Simulation summary

formula & symmetry & theory & result & measured \\
\hline
ordered LiInTe$_{0.5}$S$_{1.5}$ & C2 & HSE06 hybrid DFT & calculated minimum vertical gap between the valence and conduction bands 2.75 eV; calculated electronic band gap E$_{g}$ with SOC included 2.67 eV; calculated direct gap E$_{g}$,dir with spin-orbit coupling included 2.67 eV & - \\
Ge$_{2}$SiS$_{6}$ & Ibam & r2SCANh & calculated minimum vertical gap between the valence and conduction bands 2.92 eV; calculated electronic band gap E$_{g}$ with SOC included 2.68 eV; density ρ 2.82 g/cm³; energy relative to competing phases 56 meV atom⁻¹ & - \\
calcium pyroniobate & Cmc2$_{1}$ & HSE06 hybrid DFT & calculated minimum vertical gap between the valence and conduction bands 4.70 eV; calculated electronic band gap E$_{g}$ with SOC included 4.47 eV & Ca2Nb2O7 (phase not stated): band gap = 4.3 eV (powder) \\
Ba2Te2S5 & P-1 & HSE06 hybrid DFT & calculated minimum vertical gap between the valence and conduction bands 1.35 eV; calculated electronic band gap E$_{g}$ with SOC included 1.15 eV; calculated direct gap E$_{g}$,dir with spin-orbit coupling included 1.35 eV & - \\